## TlBi2Se4 (R-3m)
r²SCAN+rVV10 results
net magnetic moment: 0.00 μB per formula unit

## SrFeGe (P4/nmm)
AM05 results
remark: not the ground state
magnetic moment per formula unit: 1.38 μB